{"compound": "potassium tungsten oxide KWO3", "space_group": "Pm-3m", "method": "r2SCAN", "volume of the unit cell (5 atoms) [Å³]": 60.38}
{"compound": "SnSi4Ge5", "space_group": "R3m", "method": "PBE", "volume of the unit cell (hexagonal axes) [Å³]": 703.6, "number of formula units Z": 3, "volume per atom [Å³]": 23.45}
{"compound": "zirconium chromium aluminum carbide ZrCr3Al2C2", "space_group": "P3m1", "method": "PBEsol", "volume of the unit cell [Å³]": 97.51, "number of atoms in the cell": 8, "volume per atom [Å³]": 12.19}
{"compound": "δ-ZnAu2(CN)4", "method": "r2SCAN", "volume of the unit cell (Z = 8) [Å³]": 1655}
{"compound": "L12 Fe3Ge", "method": "PBEsol", "volume of the unit cell (Z = 1) [Å³]": 46.54}
{"compound": "Sr2CaO2ClBr", "space_group": "I4mm", "method": "MACE-MPA-0 (machine-learned potential)", "volume of the unit cell (Z = 2) [Å³]": 304.9}
{"compound": "Hf4ZrS9Te", "space_group": "P3m1", "method": "r2SCAN+D3(BJ)", "volume of the unit cell [Å³]": 347.8, "number of formula units Z": 1}
{"compound": "Rb2Na2Cd2TeSe3", "space_group": "Pm", "method": "vdW-DF-cx", "volume of the unit cell [Å³]": 314.7, "number of formula units Z": 1, "volume per atom [Å³]": 31.47}
{"compound": "Al-Zr compound AlZr3", "space_group": "P6_3/mmc", "method": "PBEsol", "volume of the unit cell [Å³]": 163.0, "number of atoms in the cell": 8}
{"compound": "lithium nickel manganese oxide LiNiMnO4", "space_group": "Imma", "method": "r2SCAN", "volume of the unit cell [Å³]": 265.4, "number of formula units Z": 4, "volume per atom [Å³]": 9.480}
{"compound": "InN", "space_group": "F-43m", "method": "r2SCAN", "volume of the unit cell (8 atoms) [Å³]": 125.0}
{"compound": "Na3BS3", "space_group": "C2/c", "method": "r2SCAN+rVV10", "volume of the unit cell [Å³]": 559.4, "number of atoms in the cell": 28}
{"compound": "Magnéli phase V5O9", "method": "r2SCAN+U", "volume of the unit cell (Z = 2) [Å³]": 283.6}
{"compound": "Cs2LiSbBr6", "space_group": "P4/mmm", "method": "PET-OMat-S (machine-learned potential)", "volume of the unit cell [Å³]": 375.1, "number of atoms in the cell": 10, "volume per atom [Å³]": 37.51}
{"compound": "PbMgC2O6", "space_group": "R-3", "method": "r2SCAN", "volume of the unit cell (hexagonal axes, Z = 3) [Å³]": 349.0, "volume per atom [Å³]": 11.63}
{"compound": "hafnium nitride Hf2N", "space_group": "P-3m1", "method": "PBEsol", "volume of the unit cell [Å³]": 45.64, "number of atoms in the cell": 3, "volume per atom [Å³]": 15.21}
{"compound": "LaNiBP", "space_group": "P4/nmm", "method": "r2SCAN", "volume of the unit cell [Å³]": 133.0, "number of formula units Z": 2}
{"compound": "Ba-Ag-Bi compound Ba3Ag2Bi4", "space_group": "C2/m", "method": "PBEsol", "volume of the unit cell [Å³]": 614.5, "number of atoms in the cell": 18, "volume per atom [Å³]": 34.14}
{"compound": "lead thorium oxide PbThO3", "space_group": "Pm-3m", "method": "r2SCAN", "volume of the unit cell (5 atoms) [Å³]": 93.55}
{"compound": "NiIn2O4", "space_group": "Imma", "method": "HSE06", "volume of the unit cell (Z = 4) [Å³]": 346.9, "volume per atom [Å³]": 12.39}
{"compound": "Sc3SiC", "space_group": "Pm-3m", "method": "mBEEF", "volume of the unit cell [Å³]": 86.64, "number of formula units Z": 1}
{"compound": "La-Zn-In compound LaZnIn", "space_group": "P6_3mc", "method": "r2SCAN", "volume of the unit cell [Å³]": 154.8, "number of atoms in the cell": 6, "volume per atom [Å³]": 25.80}
{"compound": "Y8CoIr3Pd2", "space_group": "Pm", "method": "PET-OMat-S (machine-learned potential)", "volume of the unit cell [Å³]": 319.5, "number of formula units Z": 1}
{"compound": "yttrium boride YB6", "space_group": "Pm-3m", "method": "PET-OMAD-S (machine-learned potential)", "volume of the unit cell (Z = 1) [Å³]": 67.69}